Simulation summary

[DFT (r2SCAN)] Na3Sr(CO3)(PO4) [P21]: bulk modulus B0 = 56 GPa